Within r2SCAN meta-GGA, a-Cu66Si34 (at.%) (remark: a learned potential made the glass; some cells are partly ordered) is found to have a harmonic c_V at 500 K of 0.469 J/(g K) and a harmonic c_V at 600 K of 0.474 J/(g K).